According to DFT (r2SCAN), Sr<sub>2</sub>PdMoO<sub>6</sub> [C2/m, No. 12] has a distance to the next valence band of 0.21 eV.

At the r2SCAN+rVV10 level, BaAg<sub>2</sub>Te<sub>2</sub> [P-3m1, No. 164] shows a distance to the next valence band of 0.00 eV.

According to DFT (r2SCAN), Sr<sub>2</sub>CaUN<sub>4</sub> [P2/m, No. 10] has a distance to the next valence band of 0.30 eV.

According to r2SCAN+rVV10, Rb<sub>4</sub>AuOBr [I4mm, No. 107] has a distance to the next valence band of 0.00 eV.